Y₅C₃P (Pbam, no. 55) by PET-MAD, harmonic, on a structure that the potential relaxed and DFT didn't -> first phononic band gap edge ratio from a machine-learned interatomic potential (upper/lower, 1 when there is no gap) 1, zero-point vibrational energy (ZPVE) from a machine-learning interatomic potential 43.8 meV/atom, S_vib (298 K, MLIP) 242.1 J/(mol K)
Zn₂Y₂O₅ (Pnma, no. 62) by PET-MAD, harmonic, on a structure that the potential relaxed and DFT didn't -> first phononic band gap edge ratio from a machine-learned interatomic potential (upper/lower, 1 when there is no gap) 1.09, zero-point vibrational energy (ZPVE) from a machine-learning interatomic potential 58.2 meV/atom, S_vib (298 K, MLIP) 199.8 J/(mol K)
Ga₁₉Pt₈Sc₃ (P6₃/mmc, no. 194), element: Sc by a learned potential, harmonic, on a structure that the potential relaxed and DFT didn't -> first phononic band gap edge ratio from a machine-learned interatomic potential (upper/lower, 1 when there is no gap) 1.04, zero-point vibrational energy (ZPVE) from a machine-learning interatomic potential 27.8 meV/atom, S_vib (298 K, MLIP) 1083 J/(mol K), Sc phonon band center (MLIP) 160 cm-1, rms displacement of Sc along one axis at 298 K from a machine-learned potential 0.099 Å
Be2CON2 (P63cm) by PET-MAD, harmonic, on a structure that the potential relaxed and DFT didn't -> first phononic band gap edge ratio from a machine-learned interatomic potential (upper/lower, 1 when there is no gap) 1.02, zero-point vibrational energy (ZPVE) from a machine-learning interatomic potential 136.1 meV/atom, S_vib (298 K, MLIP) 37.8 J/(mol K)
AgBaTeF (P4/nmm, no. 129) by a learned potential, harmonic, on a structure that the potential relaxed and DFT didn't -> first phononic band gap edge ratio from a machine-learned interatomic potential (upper/lower, 1 when there is no gap) 1.35, zero-point vibrational energy (ZPVE) from a machine-learning interatomic potential 22.9 meV/atom, S_vib (298 K, MLIP) 170.0 J/(mol K)
Ba₂Ge₂Bi (C2/m, no. 12) by PET-MAD, harmonic, on a structure that the potential relaxed and DFT didn't -> first phononic band gap edge ratio from a machine-learned interatomic potential (upper/lower, 1 when there is no gap) 1.09, zero-point vibrational energy (ZPVE) from a machine-learning interatomic potential 17.9 meV/atom, S_vib (298 K, MLIP) 235.5 J/(mol K)
Pb₅GaY₂ (P4/mmm, no. 123), element: Y by a learned potential, harmonic, on a structure that the potential relaxed and DFT didn't -> first phononic band gap edge ratio from a machine-learned interatomic potential (upper/lower, 1 when there is no gap) 1, zero-point vibrational energy (ZPVE) from a machine-learning interatomic potential 14.1 meV/atom, S_vib (298 K, MLIP) 420.0 J/(mol K), Y phonon band center (MLIP) 89 cm-1, rms displacement of Y along one axis at 298 K from a machine-learned potential 0.152 Å
InBaO (Pbcm, no. 57) by a learned potential, harmonic, on a structure that the potential relaxed and DFT didn't -> first phononic band gap edge ratio from a machine-learned interatomic potential (upper/lower, 1 when there is no gap) 1, zero-point vibrational energy (ZPVE) from a machine-learning interatomic potential 25.0 meV/atom, S_vib (298 K, MLIP) 124.5 J/(mol K)
CrFeTe₅ (Pnnm, no. 58) by PET-OMat, harmonic, on a structure that the potential relaxed and DFT didn't -> first phononic band gap edge ratio from a machine-learned interatomic potential (upper/lower, 1 when there is no gap) 1.27, zero-point vibrational energy (ZPVE) from a machine-learning interatomic potential 26.5 meV/atom, S_vib (298 K, MLIP) 266.7 J/(mol K)
NbZrSi₂ (P2₁/c, no. 14) by PET-MAD, harmonic, on a structure that the potential relaxed and DFT didn't -> first phononic band gap edge ratio from a machine-learned interatomic potential (upper/lower, 1 when there is no gap) 1.03, zero-point vibrational energy (ZPVE) from a machine-learning interatomic potential 44.4 meV/atom, S_vib (298 K, MLIP) 100.0 J/(mol K)
FeKO₂ (Pna2₁, no. 33) by a learned potential, harmonic, on a structure that the potential relaxed and DFT didn't -> first phononic band gap edge ratio from a machine-learned interatomic potential (upper/lower, 1 when there is no gap) 1.13, zero-point vibrational energy (ZPVE) from a machine-learning interatomic potential 55.3 meV/atom, S_vib (298 K, MLIP) 101.2 J/(mol K) [expt.: FeKO2 (Pbca): standard entropy 87.9 J/(mol K) (298 K)]
Bi₂YNa₂Cs (Pbcm, no. 57) by PET-MAD, harmonic, on a structure that the potential relaxed and DFT didn't -> first phononic band gap edge ratio from a machine-learned interatomic potential (upper/lower, 1 when there is no gap) 1.1, zero-point vibrational energy (ZPVE) from a machine-learning interatomic potential 18.0 meV/atom, S_vib (298 K, MLIP) 286.8 J/(mol K)
ZrFeF₇ (Immm, no. 71) by PET-OMat, harmonic, on a structure that the potential relaxed and DFT didn't -> first phononic band gap edge ratio from a machine-learned interatomic potential (upper/lower, 1 when there is no gap) 1, zero-point vibrational energy (ZPVE) from a machine-learning interatomic potential 53.1 meV/atom, S_vib (298 K, MLIP) 203.4 J/(mol K)
Lu₂LaN₃ (R3̄m, no. 166) by PET-MAD, harmonic, on a structure that the potential relaxed and DFT didn't -> first phononic band gap edge ratio from a machine-learned interatomic potential (upper/lower, 1 when there is no gap) 1.21, zero-point vibrational energy (ZPVE) from a machine-learning interatomic potential 50.9 meV/atom, S_vib (298 K, MLIP) 148.2 J/(mol K)
CaNiMoO₆ (P1̄, no. 2) by PET-OMat, harmonic, on a structure that the potential relaxed and DFT didn't -> first phononic band gap edge ratio from a machine-learned interatomic potential (upper/lower, 1 when there is no gap) 1.03, zero-point vibrational energy (ZPVE) from a machine-learning interatomic potential 66.1 meV/atom, S_vib (298 K, MLIP) 185.4 J/(mol K)
Re₂Ta₃B₂ (Cmmm, no. 65) by a learned potential, harmonic, on a structure that the potential relaxed and DFT didn't -> first phononic band gap edge ratio from a machine-learned interatomic potential (upper/lower, 1 when there is no gap) 2.19, zero-point vibrational energy (ZPVE) from a machine-learning interatomic potential 53.2 meV/atom, S_vib (298 K, MLIP) 173.6 J/(mol K)
Ge₃SiTe₅ (P3̄, no. 147) by PET-MAD, harmonic, on a structure that the potential relaxed and DFT didn't -> first phononic band gap edge ratio from a machine-learned interatomic potential (upper/lower, 1 when there is no gap) 1.06, zero-point vibrational energy (ZPVE) from a machine-learning interatomic potential 23.8 meV/atom, S_vib (298 K, MLIP) 382.5 J/(mol K)
Sn₃AlBa (I4mm, no. 107) by PET-MAD, harmonic, on a structure that the potential relaxed and DFT didn't -> first phononic band gap edge ratio from a machine-learned interatomic potential (upper/lower, 1 when there is no gap) 1.4, zero-point vibrational energy (ZPVE) from a machine-learning interatomic potential 19.0 meV/atom, S_vib (298 K, MLIP) 240.0 J/(mol K)
RhB (F4̄3m, no. 216) by a learned potential, harmonic, on a structure that the potential relaxed and DFT didn't -> first phononic band gap edge ratio from a machine-learned interatomic potential (upper/lower, 1 when there is no gap) 2.17, zero-point vibrational energy (ZPVE) from a machine-learning interatomic potential 66.3 meV/atom, S_vib (298 K, MLIP) 47.2 J/(mol K)
RuGd₂O₅ (Pnma, no. 62) by PET-OMat, harmonic, on a structure that the potential relaxed and DFT didn't -> first phononic band gap edge ratio from a machine-learned interatomic potential (upper/lower, 1 when there is no gap) 1.07, zero-point vibrational energy (ZPVE) from a machine-learning interatomic potential 54.0 meV/atom, S_vib (298 K, MLIP) 192.8 J/(mol K)
Ta₂Zr₂C₃ (C2/m, no. 12) by a learned potential, harmonic, on a structure that the potential relaxed and DFT didn't -> first phononic band gap edge ratio from a machine-learned interatomic potential (upper/lower, 1 when there is no gap) 1.96, zero-point vibrational energy (ZPVE) from a machine-learning interatomic potential 68.5 meV/atom, S_vib (298 K, MLIP) 135.8 J/(mol K)
Sr₂GeO₃ (P2₁/c, no. 14) by PET-MAD, harmonic, on a structure that the potential relaxed and DFT didn't -> first phononic band gap edge ratio from a machine-learned interatomic potential (upper/lower, 1 when there is no gap) 1.19, zero-point vibrational energy (ZPVE) from a machine-learning interatomic potential 48.7 meV/atom, S_vib (298 K, MLIP) 159.0 J/(mol K)
MgSi₂Se₅ (C2/m, no. 12) by PET-MAD, harmonic, on a structure that the potential relaxed and DFT didn't -> first phononic band gap edge ratio from a machine-learned interatomic potential (upper/lower, 1 when there is no gap) 1.15, zero-point vibrational energy (ZPVE) from a machine-learning interatomic potential 38.0 meV/atom, S_vib (298 K, MLIP) 265.6 J/(mol K)
Y₂Ca₂O₅ (Pbam, no. 55) by PET-MAD, harmonic, on a structure that the potential relaxed and DFT didn't -> first phononic band gap edge ratio from a machine-learned interatomic potential (upper/lower, 1 when there is no gap) 1, zero-point vibrational energy (ZPVE) from a machine-learning interatomic potential 55.3 meV/atom, S_vib (298 K, MLIP) 189.0 J/(mol K)